When Zn₂SrCs₂Se₃S (Cm) is calculated with DFT (PBEsol), the CBM effective mass is 0.25 m_e.
When Cu₂NiTi₃ (P3̄m1) is calculated with DFT (PBEsol), the bulk modulus is 156 GPa.
When In₄AgMg₂Ca (R3̄m) is calculated with DFT (r2SCAN), the Ca 3d projected DOS at the Fermi level (states/eV per Ca atom) is 0.40, the Ag 4d projected DOS at the Fermi level (states/eV per Ag atom) is 0.071, the In 5s projected DOS at the Fermi level (states/eV per In atom) is 0.14 and the In 5p projected DOS at the Fermi level (states/eV per In atom) is 0.48.
We ran DFT (r2SCAN) on a (110) slab of Ti₂HfN (Cmmm) (top layer a half layer of Hf, then Ti) and found that its specific surface energy is 2.5 J/m2.
When PdV₂SrS₈ (P3̄) is calculated with r2SCAN+D3(BJ), the formation energy is -0.9 eV/atom.
We ran SevenNet-l3i5 (machine-learned potential) on V2IrNi2Si4 (P3m1) (+2% uniaxial strain along [0001]) and found that its ΔE vs. the undeformed cell is 1.321 meV/atom and its longitudinal stress in uniaxial tension (+) or compression (−) is 1.428 GPa.
When Hf2InAlC (P4/mmm) is calculated with DFT-LDA, the average volume per atom is 16 Å3/atom.
When DyBr₃ (C2/m) is calculated with r2SCAN+rVV10 (remark: 4f levels left out), the energy above hull (E_hull) is 0.0 meV/atom and the density is 4.88 g/cm3. As measured, DyBr3 (FeCl3 type, R-3) has a density of 4.78 g/cm³.
When Si₃Se₄ (C2/m) is calculated with HSE12s+SOC, the calculated Eg is 0.0 eV.
We ran DFT (r2SCAN) on alpha-WB (I41/amd) (at 300 K) and found that its frequency below which phonons contribute 50% of κL is 103 cm-1 and its frequency below which phonons contribute 90% of κL is 159 cm-1.
When Zr2TiN3 (I4/mmm) is calculated with DFT (r2SCAN), the small-sphere absorption in water over the 400–700 nm range is 55 μm²/μm³ and the small-sphere absorption in water over the 700–1350 nm range is 1.7 μm²/μm³.
We ran DFT (r2SCAN) on Al₉Ag₄Sc₁₁ (Cmmm) and found that its interband ε2 at 3 eV is 11 and its interband ε2 at 5 eV is 7.7.
When TaEuNaKO₅ (P4/nmm) is calculated with DFT (r2SCAN), the magnetic moment is 0.0 μB per atom.
When Hf3Fe2Zn (P4/mmm) is calculated with DFT (r2SCAN), the G is 64.3 GPa, the modulus of elasticity in tension is 166 GPa, the Poisson ratio (ν) is 0.29, the density is 12 g/cm3, the bulk modulus B is 134 GPa and the universal anisotropic index is 0.03.
We ran r2SCAN+rVV10 on C₁₅H₁₇NO (P2₁) and found that its valence-band separation Ev1 − Ev2 is 0.02 eV.
When hole transport in InAuLi₂ (F4̄3m) is calculated with r2SCAN+SOC (remark: The undoped crystal's own electrons and holes change the coefficient by 10 μV/K or more up to 10²⁰ per cm³ at 300 K, up to 10²¹ at 600 K and up to 10²¹ at 900 K, and the second set's often at heavier doping and lower temperature too. Those values, of which some even have their sign reversed, hang on the overlap, and on giving electrons and holes the same relaxation time. r2SCAN can close a real gap. HSE06 gives these bands no gap), the 600 K Seebeck coefficient when doped to 1e+18 carriers per cubic centimeter is -1 uV/K, the 600 K Seebeck coefficient when doped to 1e+19 carriers per cubic centimeter is -1 uV/K, the 600 K Seebeck coefficient when doped to 1e+20 carriers per cubic centimeter is -1 uV/K and the 600 K Seebeck coefficient when doped to 1e+21 carriers per cubic centimeter is -1 uV/K.